DFT results

Within HSE06 with spin–orbit coupling, BiInS2 (space group R-3m) is found to have a undoped Seebeck coefficient (300 K) of -1 μV/K, a undoped Seebeck coefficient (600 K) of -3 μV/K and a undoped Seebeck coefficient (900 K) of -5 μV/K.

SnZnAs₂ (space group P-4m2, No. 115) was studied in r²SCAN with spin–orbit coupling (remark: The undoped crystal's own electrons and holes change the coefficient by 10 μV/K or more up to 10¹⁸ per cm³ at 300 K, up to 10¹⁹ at 600 K and up to 10²⁰ at 900 K, and the second set's often at heavier doping and lower temperature too. Those values, of which some even have their sign reversed, hang on the gap, and on giving electrons and holes the same relaxation time. r2SCAN usually makes a gap too narrow. HSE06 gives these bands a gap of 0.42 eV), where its undoped Seebeck coefficient (300 K) equals -164 μV/K, its undoped Seebeck coefficient (600 K) equals -137 μV/K and its undoped Seebeck coefficient (900 K) equals -107 μV/K.

Within HSE06 with spin–orbit coupling, ZnGeAsP (space group Cc, No. 9) is found to have a undoped Seebeck coefficient (900 K) of -232 μV/K.

Zn2GeSiAs4 (space group I-42m) was studied in HSE06 with spin–orbit coupling, where its undoped Seebeck coefficient (300 K) equals -217 μV/K, its undoped Seebeck coefficient (600 K) equals -151 μV/K and its undoped Seebeck coefficient (900 K) equals -107 μV/K.

Within r²SCAN with spin–orbit coupling, PtMgO₃ (space group R3c, No. 161) (remark: The undoped crystal's own electrons and holes change the coefficient by 10 μV/K or more up to 10¹⁸ per cm³ at 900 K, and the second set's often at heavier doping and lower temperature too. Those values hang on the gap, and on giving electrons and holes the same relaxation time. r2SCAN usually makes a gap too narrow. HSE06 gives these bands a gap of 2.71 eV) is found to have a undoped Seebeck coefficient (900 K) of -422 μV/K.

Al₄CoLa (space group Pmma, No. 51) was studied in r²SCAN with spin–orbit coupling (remark: The undoped crystal's own electrons and holes change the coefficient by 10 μV/K or more up to 10²⁰ per cm³ at 300 K, up to 10²¹ at 600 K and up to 10²¹ at 900 K, and the second set's often at heavier doping and lower temperature too. Those values, of which some even have their sign reversed, hang on the overlap, and on giving electrons and holes the same relaxation time. HSE06 gives these bands no gap), where its undoped Seebeck coefficient (c, 300 K) equals -9 μV/K, its undoped Seebeck coefficient (c, 600 K) equals -6 μV/K and its undoped Seebeck coefficient (c, 900 K) equals -1 μV/K.

SnAu₂SrS₄ (space group I222, No. 23) was studied in r²SCAN with spin–orbit coupling (remark: The undoped crystal's own electrons and holes change the coefficient by 10 μV/K or more up to 10¹⁸ per cm³ at 900 K, and the second set's often at heavier doping and lower temperature too. Those values hang on the gap, and on giving electrons and holes the same relaxation time. r2SCAN usually makes a gap too narrow. HSE06 gives these bands a gap of 1.50 eV), where its undoped Seebeck coefficient (600 K) equals -150 μV/K and its undoped Seebeck coefficient (900 K) equals -54 μV/K.

antifluorite SnMg₂ was studied in r²SCAN with spin–orbit coupling (remark: The undoped crystal's own electrons and holes change the coefficient by 10 μV/K or more up to 10¹⁹ per cm³ at 300 K, up to 10²⁰ at 600 K and up to 10²⁰ at 900 K, and the second set's often at heavier doping and lower temperature too. Those values, of which some even have their sign reversed, hang on the gap, and on giving electrons and holes the same relaxation time. r2SCAN usually makes a gap too narrow. HSE06 gives these bands a gap of 0.03 eV), where its undoped Seebeck coefficient (300 K) equals -45 μV/K, its undoped Seebeck coefficient (600 K) equals -47 μV/K and its undoped Seebeck coefficient (900 K) equals -56 μV/K.

Within r²SCAN with spin–orbit coupling, YPSe₃S (space group P-1, No. 2) is found to have a undoped Seebeck coefficient (900 K) of -291 μV/K.

Ca4Hf4O11 (space group Pm) was studied in r²SCAN with spin–orbit coupling (remark: The undoped crystal's own electrons and holes change the coefficient by 10 μV/K or more up to 10¹⁸ per cm³ at 900 K, and the second set's often at heavier doping and lower temperature too. Those values hang on the gap, and on giving electrons and holes the same relaxation time. r2SCAN usually makes a gap too narrow. HSE06 gives these bands a gap of 1.52 eV), where its undoped Seebeck coefficient (600 K) equals 104 μV/K and its undoped Seebeck coefficient (900 K) equals 92 μV/K.

Within r²SCAN with spin–orbit coupling, Mg₃AsN (space group P4/mbm, No. 127) is found to have a undoped Seebeck coefficient (a, 900 K) of -379 μV/K and a undoped Seebeck coefficient (c, 900 K) of -693 μV/K.

rhombohedral Sb₂Se₃ was studied in r²SCAN with spin–orbit coupling (remark: The undoped crystal's own electrons and holes change the coefficient by 10 μV/K or more up to 10¹⁸ per cm³ at 300 K, up to 10¹⁹ at 600 K and up to 10²⁰ at 900 K, and the second set's often at heavier doping and lower temperature too. Those values hang on the gap, and on giving electrons and holes the same relaxation time. r2SCAN usually makes a gap too narrow. HSE06 gives these bands a gap of 0.19 eV), where its undoped Seebeck coefficient (300 K) equals -42 μV/K.

SnInAuSe₃ (space group Cmcm, No. 63) was studied in HSE06 with spin–orbit coupling, where its undoped Seebeck coefficient (300 K) equals 108 μV/K, its undoped Seebeck coefficient (600 K) equals 8 μV/K and its undoped Seebeck coefficient (900 K) equals 0 μV/K.

Within r²SCAN with spin–orbit coupling, Ni₄ZrHf₂Sb₄ (space group I-42m, No. 121) (remark: The undoped crystal's own electrons and holes change the coefficient by 10 μV/K or more up to 10¹⁸ per cm³ at 600 K and up to 10¹⁹ at 900 K, and the second set's often at heavier doping and lower temperature too. Those values, of which some even have their sign reversed, hang on the gap, and on giving electrons and holes the same relaxation time. HSE06 gives these bands a gap of 0.87 eV) is found to have a undoped Seebeck coefficient (600 K) of -58 μV/K and a undoped Seebeck coefficient (900 K) of -118 μV/K.

ordered Sr₀.₅Ca₁.₅Sn (space group Pmc2₁, No. 26) was studied in r²SCAN with spin–orbit coupling (remark: The undoped crystal's own electrons and holes change the coefficient by 10 μV/K or more up to 10¹⁸ per cm³ at 600 K and up to 10¹⁹ at 900 K, and the second set's often at heavier doping and lower temperature too. Those values, of which some even have their sign reversed, hang on the gap, and on giving electrons and holes the same relaxation time. r2SCAN usually makes a gap too narrow. HSE06 gives these bands a gap of 0.57 eV), where its undoped Seebeck coefficient (a, 300 K) equals -829 μV/K, its undoped Seebeck coefficient (a, 600 K) equals -473 μV/K, its undoped Seebeck coefficient (a, 900 K) equals -346 μV/K, its undoped Seebeck coefficient (b, 300 K) equals -380 μV/K, its undoped Seebeck coefficient (b, 600 K) equals -304 μV/K and its undoped Seebeck coefficient (b, 900 K) equals -278 μV/K.

InScS₂ (space group R-3m, No. 166) was studied in r²SCAN with spin–orbit coupling (remark: The undoped crystal's own electrons and holes change the coefficient by 10 μV/K or more up to 10¹⁸ per cm³ at 600 K and up to 10¹⁹ at 900 K, and the second set's often at heavier doping and lower temperature too. Those values hang on the gap, and on giving electrons and holes the same relaxation time. r2SCAN usually makes a gap too narrow. HSE06 gives these bands a gap of 0.82 eV), where its undoped Seebeck coefficient (a, 600 K) equals -65 μV/K, its undoped Seebeck coefficient (a, 900 K) equals -84 μV/K, its undoped Seebeck coefficient (c, 300 K) equals 769 μV/K, its undoped Seebeck coefficient (c, 600 K) equals 430 μV/K and its undoped Seebeck coefficient (c, 900 K) equals 323 μV/K.

MgCaBaAsP (space group Cmc2₁, No. 36) was studied in HSE06 with spin–orbit coupling, where its undoped Seebeck coefficient (600 K) equals -247 μV/K and its undoped Seebeck coefficient (900 K) equals -202 μV/K.

half-Heusler CuMgSb was studied in r²SCAN with spin–orbit coupling (remark: The undoped crystal's own electrons and holes change the coefficient by 10 μV/K or more up to 10²¹ per cm³ at 300 K, up to 10²¹ at 600 K and up to 10²¹ at 900 K, and the second set's often at heavier doping and lower temperature too. Those values hang on the overlap, and on giving electrons and holes the same relaxation time. r2SCAN can close a real gap. HSE06 gives these bands no gap), where its undoped Seebeck coefficient (300 K) equals 0 μV/K, its undoped Seebeck coefficient (600 K) equals 0 μV/K and its undoped Seebeck coefficient (900 K) equals 0 μV/K.

Within HSE06 with spin–orbit coupling, ordered Cd₀.₈Zn₀.₂Se (space group R3m, No. 160) is found to have a undoped Seebeck coefficient (900 K) of -640 μV/K.

anti-bixbyite Zn₃N₂ was studied in r²SCAN with spin–orbit coupling (remark: The undoped crystal's own electrons and holes change the coefficient by 10 μV/K or more up to 10¹⁹ per cm³ at 300 K, up to 10²⁰ at 600 K and up to 10²⁰ at 900 K, and the second set's often at heavier doping and lower temperature too. Those values, of which some even have their sign reversed, hang on the gap, and on giving electrons and holes the same relaxation time. r2SCAN usually makes a gap too narrow. HSE06 gives these bands a gap of 0.93 eV), where its undoped Seebeck coefficient (300 K) equals -135 μV/K, its undoped Seebeck coefficient (600 K) equals -90 μV/K and its undoped Seebeck coefficient (900 K) equals -75 μV/K.

Within r²SCAN with spin–orbit coupling, CuLi₃O₃ (space group P4₂/mnm, No. 136) (remark: The undoped crystal's own electrons and holes change the coefficient by 10 μV/K or more up to 10¹⁸ per cm³ at 900 K, and the second set's often at heavier doping and lower temperature too. Those values hang on the gap, and on giving electrons and holes the same relaxation time. r2SCAN usually makes a gap too narrow; The holes are so heavy that they may hop rather than move in bands, which the calculation assumes) is found to have a undoped Seebeck coefficient (a, 900 K) of -700 μV/K.

GaZnCuSe₃ (space group Cm, No. 8) was studied in HSE06 with spin–orbit coupling, where its undoped Seebeck coefficient (best conducting, 600 K) equals -240 μV/K, its undoped Seebeck coefficient (best conducting, 900 K) equals -156 μV/K, its undoped Seebeck coefficient (second, 600 K) equals -770 μV/K, its undoped Seebeck coefficient (second, 900 K) equals -514 μV/K, its undoped Seebeck coefficient (third, 600 K) equals -1029 μV/K and its undoped Seebeck coefficient (third, 900 K) equals -699 μV/K.

BiZnSr₂P (space group P2₁/m, No. 11) was studied in r²SCAN with spin–orbit coupling (remark: The undoped crystal's own electrons and holes change the coefficient by 10 μV/K or more up to 10¹⁸ per cm³ at 600 K and up to 10¹⁹ at 900 K, and the second set's often at heavier doping and lower temperature too. Those values hang on the gap, and on giving electrons and holes the same relaxation time. r2SCAN usually makes a gap too narrow), where its undoped Seebeck coefficient (best conducting, 300 K) equals 626 μV/K, its undoped Seebeck coefficient (best conducting, 600 K) equals 322 μV/K, its undoped Seebeck coefficient (best conducting, 900 K) equals 219 μV/K, its undoped Seebeck coefficient (second, 300 K) equals -68 μV/K, its undoped Seebeck coefficient (second, 600 K) equals -86 μV/K and its undoped Seebeck coefficient (second, 900 K) equals -78 μV/K.

Within HSE06 with spin–orbit coupling, MgSrSi (space group Pnma, No. 62) is found to have a undoped Seebeck coefficient (300 K) of -137 μV/K, a undoped Seebeck coefficient (600 K) of -107 μV/K and a undoped Seebeck coefficient (900 K) of -71 μV/K.

Ni₄Ti₃Sb₄ (space group I-42m, No. 121) was studied in HSE06 with spin–orbit coupling, where its undoped Seebeck coefficient (600 K) equals -17 μV/K and its undoped Seebeck coefficient (900 K) equals -60 μV/K.

Within r²SCAN with spin–orbit coupling, Na₃NpO₆H₂ (space group Fdd2, No. 43) (remark: The undoped crystal's own electrons and holes change the coefficient by 10 μV/K or more up to 10¹⁸ per cm³ at 900 K, and the second set's often at heavier doping and lower temperature too. Those values hang on the gap, and on giving electrons and holes the same relaxation time. r2SCAN usually makes a gap too narrow. HSE06 gives these bands a gap of 3.14 eV; The holes are so heavy that they may hop rather than move in bands, which the calculation assumes) is found to have a undoped Seebeck coefficient (a, 900 K) of 794 μV/K, a undoped Seebeck coefficient (b, 900 K) of 783 μV/K and a undoped Seebeck coefficient (c, 900 K) of 765 μV/K.